| Formula | Symmetry | experimental value | Method | Result |
|---|---|---|---|---|
| Li8RhO6 | R-3, no. 148 | - | r2SCAN shifted to the HSE06 gap | refractive index at 589 nm (across c) 2.01; refractive index at 589 nm (along c) 1.52 |
| CsCrUO6 | P2_1/c, no. 14 | - | r2SCAN+U shifted to the HSE06 gap | refractive index at 589 nm (at 6° from c) 1.95; refractive index at 589 nm (along b) 1.98; refractive index at 589 nm (nearly perpendicular to the bc plane) 2.04 |
| Cu(SCN)2 | P-1 | - | r2SCAN+rVV10 shifted to the HSE06 gap | refractive index at 589 nm (at 45° from c) 1.81; refractive index at 589 nm (at 46° from c) 2.16; refractive index at 589 nm (at 6° from b) 3.79 |
| Ba2SiSe4 | Pnma | - | r2SCAN+rVV10 shifted to the HSE06 gap | refractive index at 589 nm (along a) 2.51; refractive index at 589 nm (along b) 2.53; refractive index at 589 nm (along c) 2.45 |
| LiBaLaS3 | Pnma, no. 62 | - | r2SCAN shifted to the HSE06 gap | refractive index at 589 nm (along a) 2.43; refractive index at 589 nm (along b) 2.41; refractive index at 589 nm (along c) 2.44 |
| Bi2SeS2 | R-3m, no. 166 | - | r2SCAN shifted to the HSE06 gap + spin-orbit coupling | refractive index at 589 nm (across c) 5.11; refractive index at 589 nm (along c) 4.63 |
| Cs2Sn2Se2S | C2/m | - | r2SCAN+rVV10 shifted to the HSE06 gap | refractive index at 589 nm (at 22° from a) 2.80; refractive index at 589 nm (at 56° from c) 3.04; refractive index at 589 nm (along b) 3.80 |
| Pb2Nb2O3(SeO3)4 | C2/c | - | r2SCAN shifted to the HSE06 gap | refractive index at 589 nm (along b) 2.06; refractive index at 589 nm (at 21° from a) 2.11; refractive index at 589 nm (at 16° from c) 2.13 |
| K2PbBeBr6 | R3, no. 146 | - | r2SCAN shifted to the HSE06 gap + spin-orbit coupling | refractive index at 589 nm (across c) 1.87; refractive index at 589 nm (along c) 1.79 |
| Fr5HF4 | I4/m, no. 87 | - | r2SCAN+rVV10 shifted to the HSE06 gap | refractive index at 589 nm (across c) 1.68; refractive index at 589 nm (along c) 1.69 |
| potassium plumbate | Cmc2_1, no. 36 | - | r2SCAN shifted to the HSE06 gap | refractive index at 589 nm (along a) 1.92; refractive index at 589 nm (along b) 1.95; refractive index at 589 nm (along c) 2.04 |
| strontium bismuth tantalate | I4/mmm, no. 139 | SrBi2Ta2O9 (Cmc21): refractive index 2.25 (film, at 1064 nm) | r2SCAN shifted to the HSE06 gap + spin-orbit coupling | refractive index at 589 nm (across c) 2.38; refractive index at 589 nm (along c) 2.31 |
| alpha-cuprous aluminum tetrachloride | - | - | r2SCAN shifted to the HSE06 gap | refractive index at 589 nm (across c) 1.73; refractive index at 589 nm (along c) 1.74 |
| zinc tungstate | P2_1/c, no. 14 | ZnWO4 (P2/c): refractive index 2.19 (single crystal, at 633 nm) | r2SCAN shifted to the HSE06 gap | refractive index at 589 nm (at 21° from c) 2.48; refractive index at 589 nm (along b) 2.52; refractive index at 589 nm (at 43° from a) 2.64 |
| Rb2GaPu3O12 | C2/m, no. 12 | - | r2SCAN shifted to the HSE06 gap | refractive index at 589 nm (at 17° from c) 2.22; refractive index at 589 nm (at 48° from a) 2.29; refractive index at 589 nm (along b) 2.60 |
| NaCd2AlF8 | Cmmm, no. 65 | - | r2SCAN shifted to the HSE06 gap | refractive index at 589 nm (along a) 1.45; refractive index at 589 nm (along b) 1.44; refractive index at 589 nm (along c) 1.46 |
| ErAuO3 | P2_1/m, no. 11 | - | r2SCAN shifted to the HSE06 gap | refractive index at 589 nm (at 16° from a) 2.18; refractive index at 589 nm (along b) 2.53; refractive index at 589 nm (at 16° from c) 2.58 |
| ErOBr | P4/nmm, no. 129 | - | r2SCAN+rVV10 shifted to the HSE06 gap | refractive index at 589 nm (across c) 2.05; refractive index at 589 nm (along c) 1.95 |
| C36H16N4O2 | P-1, no. 2 | - | r2SCAN+rVV10 shifted to the HSE06 gap | refractive index at 589 nm (at 42° from c) 0.05; refractive index at 589 nm (at 41° from a) 1.55; refractive index at 589 nm (at 26° from b) 2.47 |
| La3SbO7 | P-1, no. 2 | - | r2SCAN shifted to the HSE06 gap | refractive index at 589 nm (at 26° from b) 2.00; refractive index at 589 nm (at 15° from a) 2.01; refractive index at 589 nm (at 16° from c) 2.01 |
| Cs2Zr(AsO4)2 | P-3, no. 147 | - | r2SCAN shifted to the HSE06 gap | refractive index at 589 nm (across c) 1.69; refractive index at 589 nm (along c) 1.68 |
| RbTlPtF6 | P312 | - | r2SCAN shifted to the HSE06 gap | refractive index at 589 nm (across c) 1.62; refractive index at 589 nm (along c) 1.59 |
| PdH6C4O4 | P21/m | - | r2SCAN+rVV10 shifted to the HSE06 gap | refractive index at 589 nm (at 20° from c) 1.67; refractive index at 589 nm (at 13° from a) 1.70; refractive index at 589 nm (along b) 1.74 |
| BiCO3 | R-3m | - | r2SCAN shifted to the HSE06 gap + spin-orbit coupling | refractive index at 589 nm (across c) 2.50; refractive index at 589 nm (along c) 3.21 |
| Sr2Cu(HSeO3)2(SeO3)2 | P-1, no. 2 | - | r2SCAN shifted to the HSE06 gap | refractive index at 589 nm (at 47° from b) 1.69; refractive index at 589 nm (at 33° from c) 1.80; refractive index at 589 nm (at 10° from a) 1.84 |
| ditellurium bromide | Cm, no. 8 | - | r2SCAN+rVV10 shifted to the HSE06 gap | refractive index at 589 nm (at 50° from c) 3.38; refractive index at 589 nm (along b) 4.80; refractive index at 589 nm (at 15° from a) 5.06 |
| La2ZnPtO6 | P21/c | - | r2SCAN shifted to the HSE06 gap | refractive index at 589 nm (at 59° from c) 2.36; refractive index at 589 nm (along b) 2.38; refractive index at 589 nm (at 24° from a) 2.38 |
| C32H32Br2N4Pd | P-1 | - | r2SCAN+rVV10 shifted to the HSE06 gap | refractive index at 589 nm (at 10° from a) 1.73; refractive index at 589 nm (at 24° from b) 1.79; refractive index at 589 nm (at 16° from c) 1.93 |
| Fr2Tl3Br5 | C2/m, no. 12 | - | r2SCAN+rVV10 shifted to the HSE06 gap | refractive index at 589 nm (along b) 1.95; refractive index at 589 nm (nearly perpendicular to the ab plane) 2.01; refractive index at 589 nm (at 6° from a) 2.03 |
| Fr2TlZrOF5 | I4mm, no. 107 | - | r2SCAN shifted to the HSE06 gap | refractive index at 589 nm (across c) 1.68; refractive index at 589 nm (along c) 1.79 |
| C21H14N2OS | P-1, no. 2 | - | r2SCAN+rVV10 shifted to the HSE06 gap | refractive index at 589 nm (at 28° from a) 1.79; refractive index at 589 nm (at 41° from b) 1.99; refractive index at 589 nm (at 40° from c) 2.04 |
| hexagonal antiperovskite Ba3SbN | P6_3/mmc, no. 194 | - | r2SCAN+rVV10 shifted to the HSE06 gap | refractive index at 589 nm (across c) 3.62; refractive index at 589 nm (along c) 3.66 |